| compound | symmetry | theory | result |
|---|---|---|---|
| monoclinic Al2InPAs2 | Cm, monoclinic | PBEsol | cell volume (Z = 2) 283.2 Å³ |
| monoclinic Ga2TeSe | Cm, monoclinic | r2SCAN+D3(BJ) | volume of the conventional unit cell 659.8 Å³; number of formula units Z 6 |
| ZrWB4 | Immm | PBEsol | conventional cell volume 111.1 Å³; number of formula units Z 2; volume per atom 9.257 Å³ |
| tetragonal Sn2BeSi2O7 | P-42_1m, tetragonal | r2SCAN | cell volume (24 atoms) 302.4 Å³ |
| Ti10Ge5N18 | Cm | r2SCAN | cell volume V 709.5 Å³; number of atoms in the cell 66 |
| tetragonal AlAsO4 (aluminum arsenate) | I-4, tetragonal | PBE | volume of the unit cell 204.2 Å³; number of formula units Z 2; volume per atom 17.01 Å³ |
| Ta2WN3 | R32 | r2SCAN | unit cell volume (hexagonal axes, 18 atoms) 190.1 Å³ |
| rhombohedral Al2TiB6 | R-3m, rhombohedral | PBEsol | volume of the unit cell (hexagonal axes) 227.6 Å³; number of atoms in the cell 27 |
| tetragonal Sn2Au2ScLu | P-4m2, tetragonal | r2SCAN+rVV10 | volume of the unit cell (Z = 1) 137.8 Å³ |
| monoclinic Ru2CoLa8 | C2/m, monoclinic | r2SCAN | unit cell volume 703.1 Å³; number of atoms in the cell 22 |
| cubic PtSTe | F-43m, cubic | AM05 | volume of the unit cell (48 atoms) 1196 Å³; volume per atom 24.92 Å³ |
| orthorhombic CsCaLuCN2F4 | Pnma, orthorhombic | r2SCAN | volume of the conventional unit cell 778.4 Å³; number of formula units Z 4 |
| Ni3V2O8 | Cmce | r2SCAN+U | volume of the unit cell 555.9 Å³; number of formula units Z 4; volume per atom 10.69 Å³ |
| orthorhombic AgMg3 | Pmmn, orthorhombic | r2SCAN | conventional cell volume (8 atoms) 158.4 Å³ |
| orthorhombic CaBa3 | Cmmm, orthorhombic | r2SCAN | cell volume V 471.7 Å³; number of atoms in the cell 8 |
| TiRuSi | Pnma | r2SCAN+D3(BJ) | unit cell volume (Z = 4) 170.5 Å³ |